DFT results

HgVF6 (R-3) by GAM (remark: other calculations of this phase find no net moment) -> total spin moment 1.00 μB/formula unit
C14 Laves phase ThMn2 (P63/mmc) by r2SCAN -> total spin moment 6.35 μB/formula unit
HfZrTi4Mo2C6 (Pm) by PBEsol (remark: another spin order may be lower) -> total spin moment 1.25 μB/formula unit
Co5Al4Pb (P4/mmm) by LDA -> total spin moment 0.00 μB/formula unit
SrAs (R-3m) by r²SCAN+rVV10 (remark: the magnetic order is undecided) -> total spin moment 0.07 μB/formula unit
PrCuZn (Pnma) by r2SCAN (remark: 4f moments left out) -> total spin moment 0.00 μB/formula unit
Th5As6Br2 (C2) by r²SCAN+rVV10 -> total spin moment 0.00 μB/formula unit
Al4Si (I4/mmm) by vdW-DF-cx -> total spin moment 0.00 μB/formula unit
FePS (Fdd2) by r2SCAN -> total spin moment 0.00 μB/formula unit
L12-ordered CoNi3 by WC -> total spin moment 3.67 μB/formula unit
CrSe2 (C2/m) by r2SCAN (remark: the magnetic order is undecided) -> total spin moment 0.00 μB/formula unit
Li3Hg4 (I-43d) by r²SCAN+rVV10 -> total spin moment 0.00 μB/formula unit
Y2Sc4Ga3C3 (C2/c) by r2SCAN -> total spin moment 1.07 μB/formula unit
AgHg2 (I4/mmm) by r²SCAN+rVV10 -> total spin moment 0.00 μB/formula unit
MgIn2SnSb4 (I-42m) by HSEsol -> total spin moment 0.00 μB/formula unit
Pb2SnO4 (Pbam) by HSE06+D3 -> total spin moment 0.00 μB/formula unit